With r²SCAN, we obtain for Ca₃Ir₂Si₄ (space group C2/m) a density of states at the Fermi energy of 0.44 per eV per atom.
Calculations on P41212 Ti5Si4(001) on Fm-3m Rb2O(100) with r2SCAN+rVV10 with HSE06 band edges (remark: this method failed a lab check: a barrier's change between two metals on one substrate) yield an n-type Schottky barrier of 0.900 eV and a p-type Schottky barrier of 1.85 eV.
Calculations on La₂AgInS₅ (space group Cmc2₁) with r²SCAN yield a compression modulus of 66 GPa.
Calculations on Sc5Si3 on Ge(001) with r²SCAN yield an interfacial energy of -0.10 J m-2.
With r2SCAN+rVV10, we obtain for TiGeTe₃ (space group Pnma) a DOS-weighted average of E − EF over occupied Te 5s states of -11.44 eV, a per-atom electron population of the occupied Te(5p) states of 4.3 and a DOS-weighted average of E − EF over occupied Te 5p states of -3.00 eV.
With r2SCAN+U, we obtain for Li₂CuBr₄ (space group C2/m) a computed smallest direct gap of 1.20 eV.
With r2SCAN+rVV10 and r2SCAN, we obtain for Cu₂CrS₄ (space group I4̄2m) an electron polaron coupling constant α of 0.154, an Eb (electron polaron) of 7.1 meV, a polaron mass for electrons of 1.8 m0, a Fröhlich coupling constant α for holes of 0.120, a hole polaron binding energy of 5.5 meV and a polaron effective mass mp* (holes) of 0.92 m0.
Calculations on EuAu2Al2 (space group P4/nmm) with GGA-PBEsol yield a resistivity ρa at T = 300 K of 23 μΩ·cm and a c-axis resistivity at 300 K of 54 μΩ·cm.
With r²SCAN, we obtain for Pd₁₃Te₃ (space group Fd3̄m) an average on-site force constant of Pd of 93 N/m and an average on-site force constant of Te of 127 N/m.
With r²SCAN, we obtain for HfAu₂ (space group I4/mmm) a phonon free energy at 50 K of 17 meV/atom, a phonon free energy at 100 K of 10 meV/atom, a phonon free energy at 200 K of -19 meV/atom, a phonon free energy at 298 K of -60 meV/atom, a phonon free energy at 600 K of -230 meV/atom and a phonon free energy at 1000 K of -517 meV/atom.
Calculations on Sn₃S₂Te (space group P3̄m1) with r²SCAN yield a minimum optical phonon frequency ω_min at the Γ point (imaginary modes negative) of -79.90 cm⁻¹.
With r²SCAN, we obtain for the 3d core orbital of barium in Ba₂CuO₃ (space group Immm) (reference: barium, in space group 229) an EB measured from E_VBM of 778.68 eV, a core-level shift (CLS) of -1.82 eV, an initial-state contribution to the binding energy shift of -3.27 eV and a screening contribution to ΔEB of 1.44 eV.